Calculated properties

We ran r²SCAN on Sr2Au7Ga [P-4m2, tetragonal] and found that its formation energy relative to the convex hull is 73 meV per atom, its cohesive energy E_c is 3.55 eV atom⁻¹, its DOS(E_F) is 0.38 per eV per atom, its γ_bare is 9.1 mJ/(mol K²), its mass per unit volume is 12.03 g/cc and its formation energy per atom including spin-orbit coupling is -0.508 eV atom⁻¹.
We ran r²SCAN on VPd5Pt2 [Pbam, orthorhombic] and found that its formation energy relative to the convex hull is 6 meV per atom, its cohesive energy E_c is 4.81 eV atom⁻¹, its DOS(E_F) is 0.96 per eV per atom, its γ_bare is 18.08 mJ/(mol K²), its mass per unit volume is 13.71 g/cc and its formation energy per atom including spin-orbit coupling is -0.238 eV atom⁻¹.
We ran r²SCAN on NbRh6Pt2 [C2/m] and found that its formation energy relative to the convex hull is 32 meV per atom, its cohesive energy E_c is 5.89 eV atom⁻¹, its DOS(E_F) is 1.01 per eV per atom, its γ_bare is 21.33 mJ/(mol K²), its mass per unit volume is 14.08 g/cc and its formation energy per atom including spin-orbit coupling is -0.282 eV atom⁻¹.
When Sc6MnGa2 [P-62m, hexagonal] is calculated with r²SCAN, the formation energy relative to the convex hull is 34 meV per atom, the cohesive energy E_c is 4.03 eV atom⁻¹, the DOS(E_F) is 0.64 per eV per atom, the γ_bare is 13.59 mJ/(mol K²) and the mass per unit volume is 4.05 g/cc.
When La3Rh6Sb2 [Im-3m, cubic] is calculated with r²SCAN, the formation energy relative to the convex hull is 24 meV per atom, the cohesive energy E_c is 5.31 eV atom⁻¹, the DOS(E_F) is 0.50 per eV per atom, the γ_bare is 13.0 mJ/(mol K²), the mass per unit volume is 9.54 g/cc and the formation energy per atom including spin-orbit coupling is -0.804 eV atom⁻¹.
When Nb5Co4P4 [I4/m] is calculated with r²SCAN, the formation energy relative to the convex hull is 0.0 meV per atom, the cohesive energy E_c is 5.80 eV atom⁻¹, the DOS(E_F) is 0.48 per eV per atom, the γ_bare is 14.7 mJ/(mol K²) and the mass per unit volume is 7.95 g/cc.
We ran r²SCAN on ScNb2B6 [P6/mmm, hexagonal] and found that its formation energy relative to the convex hull is 1 meV per atom, its cohesive energy E_c is 6.90 eV atom⁻¹, its DOS(E_F) is 0.22 per eV per atom, its γ_bare is 4.59 mJ/(mol K²) and its mass per unit volume is 5.83 g/cc.
We ran r²SCAN on La3InGe2 [Immm] and found that its formation energy relative to the convex hull is 108 meV per atom, its cohesive energy E_c is 4.45 eV atom⁻¹, its DOS(E_F) is 0.71 per eV per atom, its γ_bare is 10.08 mJ/(mol K²) and its mass per unit volume is 6.46 g/cc.
When YbAuSn [Imm2, orthorhombic] is calculated with r²SCAN, the formation energy relative to the convex hull is 0.0 meV per atom, the cohesive energy E_c is 3.72 eV atom⁻¹, the DOS(E_F) is 0.64 per eV per atom, the γ_bare is 4.50 mJ/(mol K²), the mass per unit volume is 11.55 g/cc and the formation energy per atom including spin-orbit coupling is -0.835 eV atom⁻¹.
We ran r²SCAN on Pt2B [Fm-3m, cubic] and found that its formation energy relative to the convex hull is 55 meV per atom, its cohesive energy E_c is 6.08 eV atom⁻¹, its DOS(E_F) is 0.24 per eV per atom, its γ_bare is 1.71 mJ/(mol K²), its mass per unit volume is 17.17 g/cc and its formation energy per atom including spin-orbit coupling is -0.203 eV atom⁻¹.
When MgRhAl3 [Pnma, orthorhombic] is calculated with r²SCAN, the formation energy relative to the convex hull is 87 meV per atom, the cohesive energy E_c is 4.06 eV atom⁻¹, the DOS(E_F) is 0.33 per eV per atom, the γ_bare is 3.95 mJ/(mol K²) and the mass per unit volume is 4.06 g/cc.
We ran r²SCAN on TiNi3Zn2 [P-3m1, trigonal] and found that its formation energy relative to the convex hull is 16 meV per atom, its cohesive energy E_c is 3.94 eV atom⁻¹, its DOS(E_F) is 0.53 per eV per atom, its γ_bare is 7.56 mJ/(mol K²) and its mass per unit volume is 8.14 g/cc.